DFT results

V6SrO11 (Cc) / r2SCAN+U / average electron effective mass 3.60 m0
Ru5Nb3B2 (P4/mbm), (110)-oriented surface, terminated by half a layer of Ru over Nb2Ru2B2 / r2SCAN / work function 4.14 eV